formula & symmetry & theory & result \\
\hline
GaAlSe2 & I4/mcm & r²SCAN & unit cell volume 380.9 Å³; number of atoms in the cell 16; volume per atom 23.81 Å³ \\
Cd4AsPCl2 & P1 & PET-OMat-S+D3(BJ) (machine-learned potential) & unit cell volume 452.3 Å³; number of atoms in the cell 16 \\
3R-niobium(IV) selenide & R3m & HSE06+D3(BJ) & volume of the unit cell (hexagonal axes, 9 atoms) 182.2 Å³; volume per atom 20.24 Å³ \\
Ag2Hg2SiSeS4 & C2 & r²SCAN & volume of the conventional unit cell 475.8 Å³; number of atoms in the cell 20; volume per atom 23.79 Å³ \\
Y12O12(CN2)4TeSe & P2/m & r²SCAN & volume of the unit cell (38 atoms) 571.9 Å³; volume per atom 15.05 Å³ \\
Cs₂Fe₂KS₄ & C2/m & r²SCAN & volume of the unit cell (Z = 2) 544.7 Å³; volume per atom 30.26 Å³ \\
Al₇Bi₂PSb₄ & R3m & PBEsol & volume of the conventional unit cell (hexagonal axes, 42 atoms) 1205 Å³; volume per atom 28.68 Å³ \\
TiMoC2 & R3m & r2SCAN+rVV10 & unit cell volume (hexagonal axes, Z = 3) 122.6 Å³ \\
Co₂O₆SnTi & R3 & r²SCAN & unit-cell volume (hexagonal axes) 324.1 Å³; number of atoms in the cell 30 \\
BiSbTe2 & P3m1 & r2SCAN+rVV10 & conventional cell volume 412.3 Å³; number of atoms in the cell 12; volume per atom 34.36 Å³ \\
Hf8SiC3 & R-3m & r²SCAN & unit-cell volume (hexagonal axes, 36 atoms) 641.6 Å³ \\
Cd₃Pb₂S₃Te₂ & R3m & LDA & unit-cell volume (hexagonal axes, 30 atoms) 924.1 Å³ \\